{"compound": "orthorhombic CuOS2Sr2", "space_group": "Immm, no. 71", "method": "MACE-MPA-0 (machine-learned potential)", "volume of the unit cell (Z = 2) [Å³]": 248.1}
{"compound": "monoclinic N6Ti5Zr", "space_group": "C2/m, no. 12", "method": "MACE-MPA-0 (machine-learned potential)", "unit cell volume [Å³]": 241.2, "number of atoms in the cell": 24}
{"compound": "hexagonal AcAt3", "space_group": "P63/m, no. 176", "method": "r2SCAN+rVV10", "cell volume (8 atoms) [Å³]": 361.8, "volume per atom [Å³]": 45.23}
{"compound": "rhombohedral Al3InNSb3", "space_group": "R3m, no. 160", "method": "SevenNet-0 (machine-learned potential)", "conventional cell volume (hexagonal axes, Z = 3) [Å³]": 629.6}
{"compound": "orthorhombic O8PbSi2Sn", "space_group": "Cmm2, no. 35", "method": "DFT-LDA", "cell volume [Å³]": 244.6, "number of formula units Z": 2, "volume per atom [Å³]": 10.19}
{"compound": "trigonal BMg7", "space_group": "P-3m1, no. 164", "method": "r2SCAN meta-GGA", "volume of the unit cell [Å³]": 319.5, "number of formula units Z": 2}
{"compound": "Cd3Ga2Ge3O12 garnet", "method": "r2SCAN meta-GGA", "cell volume V [Å³]": 1822, "number of atoms in the cell": 160}
{"compound": "hexagonal Pb3Sc5", "space_group": "P63/mcm, no. 193", "method": "vdW-DF3-opt2", "unit cell volume [Å³]": 381.6, "number of atoms in the cell": 16}
{"compound": "Hf4RuZn3", "space_group": "P4/mmm", "method": "r2SCAN meta-GGA", "unit cell volume (8 atoms) [Å³]": 139.5}
{"compound": "hexagonal HfO6Sn5", "space_group": "P-6, no. 174", "method": "PET-OMat-S (machine-learned potential)", "unit cell volume [Å³]": 200.3, "number of atoms in the cell": 12}
{"compound": "rhombohedral AlInMgO4", "space_group": "R3m, no. 160", "method": "DFT (PBEsol)", "unit cell volume (hexagonal axes) [Å³]": 235.3, "number of formula units Z": 3, "volume per atom [Å³]": 11.20}
{"compound": "EuCo5", "space_group": "Cmcm", "method": "r2SCAN meta-GGA", "volume of the unit cell [Å³]": 359.8, "number of formula units Z": 4, "volume per atom [Å³]": 14.99}
{"compound": "triclinic Lu5Na2O10Rb3", "space_group": "P-1, no. 2", "method": "r2SCAN meta-GGA", "cell volume V [Å³]": 307.6, "number of formula units Z": 1}
{"compound": "La2NiGa3", "space_group": "Fmmm", "method": "r2SCAN meta-GGA", "conventional cell volume [Å³]": 1099, "number of formula units Z": 8, "volume per atom [Å³]": 22.89}
{"compound": "monoclinic AgCa2NpO6", "space_group": "C2/m, no. 12", "method": "r2SCAN meta-GGA", "unit cell volume (20 atoms) [Å³]": 290.4, "volume per atom [Å³]": 14.52}
{"compound": "AgPN2", "space_group": "I-42d", "method": "DFT (PBEsol)", "conventional cell volume (Z = 4) [Å³]": 174.5}
{"compound": "monoclinic LiMg6O10ScZn2", "space_group": "C2/m, no. 12", "method": "r2SCAN meta-GGA", "cell volume (40 atoms) [Å³]": 380.0}
{"compound": "Ge2SbGaS5", "space_group": "P3m1", "method": "rev-vdW-DF2", "volume of the unit cell [Å³]": 186.8, "number of atoms in the cell": 9}
{"compound": "monoclinic ordered AsSe0.5S0.5", "space_group": "Pc, no. 7", "method": "rev-vdW-DF2", "unit cell volume [Å³]": 205.4, "number of atoms in the cell": 8}
{"compound": "Ni2In3", "space_group": "P-3m1", "method": "PET-OMat-S (machine-learned potential)", "unit cell volume (Z = 1) [Å³]": 90.91}
{"compound": "Ag2HgI4", "space_group": "I-4", "method": "DFT (PBE)", "conventional cell volume [Å³]": 560.7, "number of atoms in the cell": 14, "volume per atom [Å³]": 40.05}
{"compound": "monoclinic B2CoPt", "space_group": "P21/m, no. 11", "method": "DFT (PBE)", "conventional cell volume (8 atoms) [Å³]": 75.69}
{"compound": "wurtzite GeSi", "method": "r2SCAN meta-GGA", "cell volume V [Å³]": 85.57, "number of formula units Z": 2, "volume per atom [Å³]": 21.39}
{"compound": "Cu3VSe3Te", "space_group": "R3m", "method": "r2SCAN meta-GGA", "cell volume (hexagonal axes) [Å³]": 544.8, "number of atoms in the cell": 24}
{"compound": "tetragonal At2CsFr", "space_group": "P4/mmm, no. 123", "method": "r2SCAN meta-GGA", "unit-cell volume (Z = 1) [Å³]": 215.7, "volume per atom [Å³]": 53.92}
{"compound": "Sr3GeN3", "space_group": "R-3", "method": "MACE-MPA-0 (machine-learned potential)", "volume of the unit cell (hexagonal axes, 42 atoms) [Å³]": 800.2, "volume per atom [Å³]": 19.05}
{"compound": "monoclinic RhSn2Sr2", "space_group": "C2/m, no. 12", "method": "r2SCAN meta-GGA", "unit-cell volume (Z = 4) [Å³]": 574.4}
{"compound": "rhombohedral Al3Ga4P3Sb4", "space_group": "R3m, no. 160", "method": "r2SCAN+D3(BJ)", "unit cell volume (hexagonal axes) [Å³]": 1044, "number of formula units Z": 3, "volume per atom [Å³]": 24.87}
{"compound": "orthorhombic CuHfLiScSn4", "space_group": "Pmm2, no. 25", "method": "DFT (PBEsol)", "unit cell volume [Å³]": 158.3, "number of formula units Z": 1}
{"compound": "orthorhombic C3GePb2Si2", "space_group": "Amm2, no. 38", "method": "PET-MAD-S 1.6 (machine-learned potential)", "volume of the unit cell (Z = 2) [Å³]": 276.2, "volume per atom [Å³]": 17.26}
{"compound": "orthorhombic As2S3", "space_group": "Pnma, no. 62", "method": "rVV10", "cell volume V (Z = 4) [Å³]": 453.2}
{"compound": "TlLa5Se8", "space_group": "I-4", "method": "r2SCAN+rVV10", "volume of the unit cell [Å³]": 759.9, "number of atoms in the cell": 28}